When ScTi₆₃ (Fmm2) is calculated with DFT (r2SCAN), the magnetic moment is 0.00 μB/formula unit.

We ran r2SCAN+rVV10 on Tl₃CrSb₃S₈ (R3̄m) and found that its magnetic moment is 2.00 μB/formula unit.

When Rb₂IrTlH₆ (Fm3̄m) is calculated with r2SCAN+rVV10, the magnetic moment is 0.00 μB/formula unit.

We ran DFT (r2SCAN) on Ba₂RhO₄ (I4/mmm) (remark: the magnetic order is undecided) and found that its magnetic moment per formula unit is 1.13 μB.

When RuCo₃Ni₂Cu₂ (P1̄) is calculated with DFT (r2SCAN) (remark: another spin order may be lower), the total spin moment is 8.51 μB/formula unit.

When Li₂MgCrRe₂B₆P₁₂ (Cm) is calculated with DFT (r2SCAN), the total magnetic moment is 0.00 μB per formula unit.

When ScIrV₂O₈ (Pnnm) is calculated with r2SCAN+U, the total magnetic moment per formula unit is 0.00 μB.

When Heusler Co₂TiAl is calculated with r2SCAN+D3 (remark: in its own antiferromagnetic order), the net moment per formula unit is 0.00 μB.

When Co₄MnS₈ (C2/m) is calculated with DFT (r2SCAN), the total magnetic moment per formula unit is 3.26 μB.

When RbLi₃Nb₄O₈ (P3̄m1) is calculated with DFT (r2SCAN), the total magnetic moment per formula unit is 0.00 μB.

When Sr₂IrTeO₆ (C2/m) is calculated with DFT (r2SCAN), the net moment m per formula unit is 0.73 Bohr magnetons.

When ZnRhF6 (P-3) is calculated with DFT (PBEsol) (remark: another spin order may be lower), the net moment is 1.00 μB/formula unit.

We ran r2SCAN+rVV10 on NbMo₂O₈ (P2₁/m) (remark: the magnetic order is undecided) and found that its total magnetic moment is 0.00 μB/formula unit.

We ran r2SCAN+rVV10 on V4O7 (P-1) and found that its total magnetic moment is 6.00 μB/formula unit.

When Li₃In₃Rh₄F₂₄ (R3̄) is calculated with DFT (PBEsol), the magnetic moment is 0.00 μB/formula unit.

We ran r2SCANh on Sc₂WO₆ (P321) and found that its magnetic moment per formula unit is 0.00 μB.